Task: estimate the DFT-r2SCAN result for a chlorine atom occupying an oxygen site (Cl_O) in a-SrTiO₃ (mean across sites, Fermi energy at the valence band edge, with molecular Cl₂ and molecular O₂ as reference states) (remark: the same calculation in HSE06 failed its lab check; a learned potential made the glass).
Answer: E_f (q = +1) -0.55 eV, E_f (q = 0) 2.62 eV and E_f (q = -1) 6.15 eV

Q: What does DFT-HSE06 give for a nitrogen atom occupying an oxygen site (N_O) in a-Zr₂Al₂O₇ (mean across sites, Fermi energy at the valence band edge, with molecular N₂ and molecular O₂ as reference states) (remark: this method failed its lab check; a learned potential made the glass)?
A: The E_f (q = +1) is 3.01 eV, the E_f (q = 0) is 5.44 eV and the E_f (q = -1) is 7.34 eV.

Task: estimate the DFT-r2SCAN result for an oxygen-site vacancy (V_O) in a-SiO₂ (averaged over sites, EF = E_VBM, relative to O₂ molecules) (remark: the same calculation in HSE06 failed its lab check; a learned potential made the glass).
Answer: E_f (q = +2) 1.84 eV, E_f (q = +1) 4.06 eV, E_f (q = 0) 5.24 eV, E_f (q = -1) 11.78 eV and E_f (q = -2) 18.02 eV

Q: What does DFT-r2SCAN give for In on Al's site in amorphous Al2SiO5 (mean over sites, Fermi level at the valence band's top, against tetragonal In and fcc Al) (remark: the same calculation in HSE06 failed its lab check; a learned potential made the glass)?
A: The E_f (q = +1) is 4.24 eV, the E_f (q = 0) is 4.16 eV, the E_f (q = -1) is 7.87 eV and the E_f (q = -2) is 11.17 eV.

Q: What does DFT-r2SCAN give for Cl on O's site in amorphous La2O3 (mean over sites, Fermi level at the valence band's top, against Cl2 molecules and O2 molecules) (remark: the same calculation in HSE06 failed its lab check; a learned potential made the glass)?
A: The E_f (q = +1) is -0.80 eV, the E_f (q = 0) is 2.53 eV and the E_f (q = -1) is 6.13 eV.

Q: What does DFT-r2SCAN give for platinum at an interstitial site (Ptᵢ) in a-InGaZnO₄ (mean value across sites, Fermi level pinned to the valence band edge, Pt reservoir: fcc metal) (remark: the same calculation in HSE06 failed its lab check; a learned potential made the glass; only 2 of 6 sites gave a value)?
A: The E_f (q = -1) is 5.14 eV.

Q: What does DFT-r2SCAN give for a molybdenum atom occupying an aluminum site (Mo_Al) in a-Al₂O₃ (site average, Fermi energy at the valence-band edge, relative to body-centred cubic molybdenum and face-centred cubic aluminum) (remark: the same calculation in HSE06 failed its lab check; a learned potential made the glass)?
A: The E_f (q = +3) is 0.57 eV, the E_f (q = +2) is 0.87 eV, the E_f (q = +1) is 2.52 eV, the E_f (q = 0) is 5.05 eV and the E_f (q = -1) is 9.14 eV.

Task: estimate the DFT-HSE06 result for a chlorine atom occupying an oxygen site (Cl_O) in a-Hf₂Si₂N₂O₅ (mean across sites, Fermi energy at the valence band edge, with molecular Cl₂ and molecular O₂ as reference states) (remark: this method failed its lab check in oxides; a learned potential made the glass).
Answer: E_f (q = +1) 1.01 eV

Task: estimate the DFT-r2SCAN result for an ytterbium atom occupying an aluminum site (Yb_Al) in a-AlN (Δμ_Yb = Δμ_Al = 0 (each vs its fcc crystal), EF − E_VBM = 0, site average) (remark: the same calculation in HSE06 failed its lab check in oxides; a learned potential made the glass).
Answer: E_f (q = +1) 1.37 eV, E_f (q = 0) 1.31 eV and E_f (q = -1) 3.17 eV

Q: What does DFT-r2SCAN give for boron at an interstitial site (Bᵢ) in a-Y₂O₃ (average over sites, Fermi level at the valence band maximum, chemical potential of B set to α-rhombohedral boron) (remark: the same calculation in HSE06 failed its lab check; a learned potential made the glass)?
A: The E_f (q = +3) is -7.17 eV, the E_f (q = +2) is -3.87 eV and the E_f (q = +1) is -1.02 eV.

Task: estimate the DFT-r2SCAN result for a titanium atom occupying a germanium site (Ti_Ge) in a-GeO₂ (mean of the sampled sites, EF = Ev, relative to elemental Ge and ω-Ti) (remark: the same calculation in HSE06 failed its lab check; a learned potential made the glass).
Answer: E_f (q = +1) -4.19 eV and E_f (q = 0) -4.38 eV

Task: estimate the DFT-r2SCAN result for a copper atom occupying a tin site (Cu_Sn) in a-SnO₂ (mean over sites, Fermi level at the valence band's top, against fcc Cu and grey Sn) (remark: the same calculation in HSE06 failed its lab check; a learned potential made the glass).
Answer: E_f (q = 0) 5.04 eV, E_f (q = -1) 5.57 eV, E_f (q = -2) 6.86 eV and E_f (q = -3) 9.63 eV